Na3PaO4 in No. 65; r2SCAN + spin-orbit coupling; r2SCAN band gap with spin-orbit coupling 3.22 eV
Al2O3 in No. 1; r2SCAN + spin-orbit coupling; r2SCAN band gap with spin-orbit coupling 5.01 eV [expt.: Al2O3 (phase not stated): band gap = 8.8 eV (direct)]
Ag2CdSnBr6 in No. 146; r2SCAN + spin-orbit coupling; r2SCAN band gap with spin-orbit coupling 2.32 eV
Cs2CdPdCl6 in I4/mmm; r2SCAN + spin-orbit coupling; r2SCAN band gap with spin-orbit coupling 0.72 eV
C6H16F2N2O6SU in No. 2; r2SCAN + spin-orbit coupling; r2SCAN band gap with spin-orbit coupling 2.45 eV
ordered CdSe0.2S0.8 in No. 160; r2SCAN + spin-orbit coupling; r2SCAN band gap with spin-orbit coupling 1.11 eV
Cs2Zn5(HPO4)6·4H2O in P-1; r2SCAN + spin-orbit coupling; r2SCAN band gap with spin-orbit coupling 5.09 eV
SrTiV2O8 in No. 164; r2SCAN + spin-orbit coupling; r2SCAN band gap with spin-orbit coupling 2.66 eV
KRaVS4 in No. 11; r2SCAN + spin-orbit coupling; r2SCAN band gap with spin-orbit coupling 1.80 eV
CsCeAgSe3 in No. 11; r2SCAN + spin-orbit coupling; r2SCAN band gap with spin-orbit coupling 0.31 eV
LaYTe3 in No. 63; r2SCAN + spin-orbit coupling; r2SCAN band gap with spin-orbit coupling 0.17 eV
defect chalcopyrite HgGa2Se4 in I-4; r2SCAN + spin-orbit coupling; r2SCAN band gap with spin-orbit coupling 1.32 eV [expt.: band gap = 1.95 eV (defect chalcopyrite, 298 K)]